Simulation summary

Sm(IO3)3 (P2_1/c, #14), O_i, μ_i fixed by the host's decomposition phases
functional: r²SCAN with HSE06 band edges
remark: further charges may be stable
defect formation energy ΔH_D,q (q = 0, E_F = E_V): 1.68 eV
defect formation energy ΔH_D,q (q = -1, E_F = E_V): 4.36 eV
defect formation energy ΔH_D,q (q = -2, E_F = E_V): 6.97 eV

BaCu2GeS4 (P3_121, #152), Va_S, Wyckoff position 6c at (0.05, 0.53, 0.05), growth conditions giving the defect its lowest formation energy
functional: r²SCAN with HSE06 band edges
defect formation energy ΔH_D,q (q = 0, E_F = E_V): 1.23 eV

cubic Y2O3 (Ia-3), In on Y's site, site 8a at 0 0 0, in the growth that favours it most
functional: r²SCAN with HSE06 band edges
defect formation energy ΔH_D,q (q = 0, E_F = E_V): 0.37 eV
defect formation energy ΔH_D,q (q = -1, E_F = E_V): 5.55 eV
defect formation energy ΔH_D,q (q = -2, E_F = E_V): 9.99 eV

HgCd3Te4 (P-4m2), Cd vacancy, site 2f at 0.5 0.5 0.25, in the growth that favours it most
functional: r²SCAN+rVV10 with HSE06 band edges
defect formation energy ΔH_D,q (q = -2, E_F = E_V): 2.14 eV

MgZnS2 (P-4m2, #115), Va_Zn, growth conditions giving the lowest defect formation energy
functional: r²SCAN with HSE06 band edges
remark: further charges may be stable
defect formation energy ΔH_D,q (q = -2, E_F = E_V): 5.70 eV

Sr7Zr(BO3)6 (R-3, #148), Al_Zr, growth conditions giving the lowest defect formation energy
functional: r²SCAN with HSE06 band edges
remark: further charges may be stable
defect formation energy ΔH_D,q (q = 0, E_F = E_V): 0.77 eV
defect formation energy ΔH_D,q (q = -1, E_F = E_V): 2.47 eV

Cs5BiMo4O16 (C2/c, #15), Bi_Mo, Wyckoff site 8f, x = 0.21, y = 0.31, z = 0.64, optimal growth conditions for forming this defect
functional: r²SCAN with HSE06 band edges
defect formation energy ΔH_D,q (q = 0, E_F = E_V): 3.82 eV
defect formation energy ΔH_D,q (q = -1, E_F = E_V): 5.72 eV

AlTaO4 (I41md), Al on Ta's site, in the growth that favours it most
functional: r²SCAN with HSE06 band edges
remark: further charges may be stable
defect formation energy ΔH_D,q (q = -1, E_F = E_V): 3.26 eV
defect formation energy ΔH_D,q (q = -2, E_F = E_V): 4.97 eV

In(SeO3)(OH) (P-1, #2), Zn_In, 2i, frac. coords. 0.31 0.69 0.49, growth conditions minimizing the defect's E_form
functional: r²SCAN with HSE06 band edges
remark: further charges may be stable
defect formation energy ΔH_D,q (q = +2, E_F = E_V): 0.60 eV
defect formation energy ΔH_D,q (q = +1, E_F = E_V): 1.11 eV
defect formation energy ΔH_D,q (q = 0, E_F = E_V): 1.46 eV
defect formation energy ΔH_D,q (q = -1, E_F = E_V): 3.09 eV

Au2O3 (Fdd2), N on O's site, site 16b at 0.02 0.33 0.13, in equilibrium with the phases into which the crystal would decompose
functional: r²SCAN with HSE06 band edges
defect formation energy ΔH_D,q (q = 0, E_F = E_V): 3.39 eV
defect formation energy ΔH_D,q (q = -1, E_F = E_V): 5.33 eV

La3CuGeSe7 (P63), La on Ge's site, in the growth that favours it most
functional: r²SCAN+rVV10 with HSE06 band edges
defect formation energy ΔH_D,q (q = +1, E_F = E_V): 2.29 eV
defect formation energy ΔH_D,q (q = -1, E_F = E_V): 3.14 eV

titanite-type CaGe2O5 (C2/c, #15), F_O, 4e position (0, 0.07, 0.25), grown under conditions most conducive to this defect
functional: r²SCAN with HSE06 band edges
defect formation energy ΔH_D,q (q = +1, E_F = E_V): -2.37 eV
defect formation energy ΔH_D,q (q = -1, E_F = E_V): 6.57 eV

Ga2SiSe (I-42d), Ni on Ga's site, in the growth that favours it most
functional: r²SCAN with HSE06 band edges
remark: further charges may be stable
defect formation energy ΔH_D,q (q = 0, E_F = E_V): 2.43 eV
defect formation energy ΔH_D,q (q = -1, E_F = E_V): 3.21 eV
defect formation energy ΔH_D,q (q = -2, E_F = E_V): 4.53 eV
defect formation energy ΔH_D,q (q = -3, E_F = E_V): 6.39 eV

BaZnPF (P4/nmm, #129), Va_Zn, growth conditions giving the lowest defect formation energy
functional: r²SCAN with HSE06 band edges
defect formation energy ΔH_D,q (q = +2, E_F = E_V): 1.66 eV
defect formation energy ΔH_D,q (q = +1, E_F = E_V): 2.70 eV
defect formation energy ΔH_D,q (q = 0, E_F = E_V): 1.92 eV
defect formation energy ΔH_D,q (q = -2, E_F = E_V): 2.43 eV

DyAl3Cl12 (P3_112, #151), Mg_Dy, growth conditions giving the lowest defect formation energy
functional: r²SCAN+rVV10 with HSE06 band edges
defect formation energy ΔH_D,q (q = +1, E_F = E_V): 1.75 eV
defect formation energy ΔH_D,q (q = 0, E_F = E_V): 1.96 eV
defect formation energy ΔH_D,q (q = -1, E_F = E_V): 3.18 eV

YScO2Se (P2_1/m, #11), Zr_Y, growth conditions giving the lowest defect formation energy
functional: r²SCAN with HSE06 band edges
remark: further charges may be stable
defect formation energy ΔH_D,q (q = +1, E_F = E_V): -1.86 eV
defect formation energy ΔH_D,q (q = 0, E_F = E_V): 0.71 eV
defect formation energy ΔH_D,q (q = -1, E_F = E_V): 4.19 eV